With SevenNet-l3i5 (machine-learned potential), we obtain for Sc2PbSnO6 [P4/mmm] a cell volume (Z = 1) of 146.6 Å³.
With PBEsol, we obtain for InBP2 [P3m1] a unit cell volume (Z = 1) of 70.83 Å³.
Calculations on RbK₂Ag₃C₆ [C2/m, #12] with r²SCAN yield a conventional cell volume of 598.1 Å³, a number of formula units Z of 2 and a volume per atom of 24.92 Å³.
Calculations on TiMo [P4/mmm, #123] with PBE yield a unit-cell volume of 32.63 Å³ and a number of atoms in the cell of 2.
With r²SCAN, we obtain for YAl₃N₄ [P4̄3m, #215] a unit cell volume (8 atoms) of 97.52 Å³.
Calculations on ScAl7As [P4/nmm] with r²SCAN yield a cell volume of 303.1 Å³ and a number of atoms in the cell of 18.
Calculations on PrAuSn [P6₃mc, #186] with r²SCAN yield a conventional cell volume (Z = 2) of 152.8 Å³.
With SevenNet-l3i5 (machine-learned potential), we obtain for caesium silver antimony iodide [P4/mmm, #123] a volume of the conventional unit cell (Z = 1) of 451.2 Å³ and a volume per atom of 45.12 Å³.